With B3LYP, we obtain for cubic NS<sub>2</sub> in Im-3, No. 204 a calculated energy gap of 1.19 eV.
Calculations on rock-salt InSb in Fm-3m with r2SCAN+rVV10 yield a rigidity modulus of 20 GPa and a modulus of elasticity in tension of 54 GPa. When InSb (zincblende, F-43m) is measured, the shear modulus is 24.2 GPa (isotropic polycrystal average) and the Young's modulus is 61.9 GPa (isotropic polycrystal average).
With r2SCAN meta-GGA, we obtain for Nb6PdGa in Pm-3 an E<sub>form</sub> of -0.20 eV per atom.
Calculations on monoclinic CrTeS<sub>4</sub> in P2/m, No. 10 (300 K) with r2SCAN+rVV10 yield a median mean free path of heat-carrying phonons of 60 nm, a v<sub>median</sub> of heat-carrying phonons of 3.1 km/s and a κ-weighted median phonon relaxation time of 17 ps.
With r2SCAN meta-GGA, we obtain for orthorhombic Ga<sub>5</sub>Zn<sub>3</sub>Y<sub>2</sub> in Ibam, No. 72 a per-atom electron population of the occupied Ga(4p) states of 2.6 and a normalized first moment of the occupied Ga 4p projected density of states about E<sub>F</sub> of -3.75 eV.
With MACE-MPA-0 (machine-learned potential), we obtain for B19 PtV (+1.6% uniaxial deformation along [010]) (remark: without LO-TO splitting) a highest-frequency Γ mode without LO–TO splitting of 213 cm-1.
With r2SCAN+rVV10, we obtain for monoclinic NpCs<sub>3</sub>O<sub>2</sub>Cl<sub>4</sub> in C2/c, No. 15 a Np-projected spin moment magnitude from a calculation with spin-orbit coupling of 1.45 μB and a net spin moment with SOC of 1.90 μB per formula unit.
With r2SCAN shifted to the HSE06 gap, we obtain for monoclinic RhBaCsO<sub>3</sub> in C2/m, No. 12 a principal index of refraction at λ = 589 nm with vibration direction 3° from c of 2.02, a refractive index at 589 nm nearly normal to the ac plane of 2.46 and an index of refraction at 589 nm approximately perpendicular to the bc-plane of 2.49.
Calculations on tetragonal TaO in P4/nmm, No. 129 (at the lattice parameters of VO) with r2SCAN meta-GGA yield a DOS near E<sub>F</sub> (about ±0.2 eV) of 0.343 states/eV per atom and a Fermi-surface average of v<sub>F</sub> of 7.188 10⁵ m/s.
With r2SCAN meta-GGA, we obtain for CeOs4As12 in Im-3 a PDOS(E<sub>F</sub>) of cerium 5d orbitals per eV per atom of Ce of 0.015, a PDOS(E<sub>F</sub>) of cerium 4f orbitals per eV per atom of Ce of 1.35, a PDOS(E<sub>F</sub>) of osmium 5d orbitals per eV per atom of Os of 0.085, a PDOS(E<sub>F</sub>) of arsenic 4s orbitals per eV per atom of As of 0.004 and a PDOS(E<sub>F</sub>) of arsenic 4p orbitals per eV per atom of As of 0.060.
With r2SCAN with HSE06 band edges, we obtain for the point defect V<sub>Na</sub> in NASICON-type NaSn<sub>2</sub>P<sub>3</sub>O<sub>12</sub> in R-3c, No. 167 (at the defect's most favorable μ limit) an E<sub>f</sub>(q = 0, E<sub>F</sub> = E<sub>VBM</sub>) of 2.79 eV and an E<sub>f</sub>(q = -1, E<sub>F</sub> = E<sub>VBM</sub>) of 2.99 eV.
With r2SCAN meta-GGA, we obtain for tetragonal Ga<sub>2</sub>RhMgBa in P4/mmm, No. 123 a bulk modulus K of 66 GPa.